First-principles data

At the r2SCAN level, SrCuSb in P63/mmc shows a total magnetic moment of 0.00 μB/formula unit. According to PBEsol, Sc5Co4Sb in #123 has a net moment of 0.39 μB per formula unit. According to PBEsol, Cr4Al11 in #2 (remark: other calculations of this phase find no net moment) has a net magnetic moment of 3.76 μB/formula unit. According to rev-vdW-DF2, AgAuNb4Br4F24 in #2 has a magnetic moment of 0.00 μB/formula unit. According to r2SCAN, α-BaCu4S3 has a magnetic moment per formula unit of 0.00 μB. At the optPBE-vdW level, K4NiO4 in #12 (remark: another spin order may be lower) shows a total spin moment of 2.00 μB/formula unit. According to PBEsol, Fe3Co2Pt4 in #12 has a total magnetic moment of 13.44 μB/formula unit. According to r2SCAN, CaIr2Ga2 in #129 has a total spin moment of 0.00 μB per formula unit. According to r2SCAN, SrPd3Zn2 in P6/mmm has a total magnetic moment of 0.00 μB/formula unit. According to r2SCAN, RbAcTi2O6 in #20 has a magnetic moment per formula unit of 0.00 μB. According to r2SCAN, La2Al3I12Br3 in R3 has a magnetic moment of 0.00 μB per formula unit. According to LDA+U, FrMnBr3 in #194 (remark: not the ground state) has a total magnetic moment of 5.0 μB/formula unit.